Simulation summary

Formula; Symmetry; System; Functional; Mean in-plane tensile surface stress [N/m]
BeSnSb2(001); No. 122; a half layer of Sb termination above BeSn; r²SCAN+rVV10; 0.8
InF2; C2/c; (11-1) surface, ending in half a plane of In over F; r2SCAN; 0.6
Pr5B2C5(100); No. 130; Pr termination above C and B; r2SCAN; 1.0
Mg3Rh4Sb(11-20); No. 166; Mg3Rh4Sb termination above Mg3Rh4Sb; r2SCAN; 1.8
ScAg2Al(100); No. 225; a half layer of Ag termination above ScAl; r2SCAN; 1.7
Heusler Cu2HfAl(110); -; Cu2HfAl termination above Cu2HfAl; r2SCAN; 2.5
Mo2N (dimolybdenum nitride); No. 60; (100)-oriented surface, a half layer of N termination above 2 Mo; r2SCAN; 0.9
ZnIn4P4S(11-20); No. 160; ZnIn4P4S termination above ZnIn4P4S; r²SCAN+rVV10; 0.4